Simulation summary

We ran r2SCAN on Ta₃NdO₉ (P2₁/m, No. 11) and found that its G-modulus is 93.1 GPa, its elastic modulus (E) is 230 GPa, its Poisson ratio is 0.24, its calculated density is 8.25 g cm⁻³, its K is 146 GPa and its universal anisotropic index is 0.64. We ran r²SCAN+rVV10 on ScSbS₃ (Pnma, No. 62) and found that its V/N is 21.9 Å^3/atom. We ran r²SCAN+SOC on Ni₂Mn (Pnma, No. 62) and found that its spin magnetisation is 1.70 T. We ran r²SCAN+SOC on ErAgSi (P-62m) (remark: The undoped crystal's own electrons and holes change the coefficient by 10 μV/K or more up to 10²¹ per cm³ at 300 K, up to 10²¹ at 600 K and up to 10²¹ at 900 K, and the second set's often at heavier doping and lower temperature too. Those values, of which some even have their sign reversed, hang on the overlap, and on giving electrons and holes the same relaxation time. r2SCAN can close a real gap. In the DFT code and without spin-orbit coupling, HSE06 gives these bands no gap) and found that its Seebeck coefficient at zero doping and 300 K with 1/τ(E) ∝ DOS(E) is -25 μV/K, its Seebeck coefficient at zero doping and 600 K with 1/τ(E) ∝ DOS(E) is -34 μV/K and its Seebeck coefficient at zero doping and 900 K with 1/τ(E) ∝ DOS(E) is -33 μV/K. We ran PBEsol on Cd_Ga (site 7 of 7) in Ga₁₁Ti₅ (P4mm, No. 99) (dopant: Cd, 9.09%) and found that its average DOS within approximately ±0.4 eV of the Fermi level is 0.431 states/eV per atom. When the (100) surface of α-SnS (Pnma) is calculated with r²SCAN+rVV10, the surface formation energy is 0.27 J/m². We ran r2SCAN on MgAgSb (Pnma) and found that its absorptive part of the interband relative permittivity at 0.5 eV is 1.6, its absorptive part of the interband relative permittivity at 0.75 eV is 2.6, its absorptive part of the interband relative permittivity at 1 eV is 4.3, its absorptive part of the interband relative permittivity at 1.25 eV is 5.4, its absorptive part of the interband relative permittivity at 1.5 eV is 7.7 and its absorptive part of the interband relative permittivity at 2 eV is 23. When conduction electrons in GaMgAg₂F₇ weberite is calculated with r²SCAN+SOC, the Seebeck coefficient at 900 K and a carrier concentration of 1e+18 cm⁻³ is -557 μV/K, the Seebeck coefficient at 900 K and a carrier concentration of 1e+19 cm⁻³ is -360 μV/K and the Seebeck coefficient at 900 K and a carrier concentration of 1e+20 cm⁻³ is -175 μV/K.